Task: estimate the r2SCAN+SOC result for a (100)-oriented surface of AuPd2Zr (space group I4/mmm, #139) (d_slab = 4.0 Å) (remark: doubtful: it includes the strain energy of another functional's geometry).
Answer: surface energy 1.94 J/m2

Q: What does r²SCAN give for a (411)-oriented surface of Ra4CsB3N6 (space group Im-3m, #229) (remark: perhaps lowered by a distortion)?
A: The surface energy is 0.55 J/m2.